Calculations on CuVTe2 (P21/m) with DFT (r2SCAN) yield a bulk modulus B of 56 GPa. With HSE06+BSE, we obtain for Cs2RbAlF6 (Fm-3m) an exciton binding energy (lowest direct state) of 1.454 eV and a refractive index n at 589 nm with electron-hole interaction of 1.532.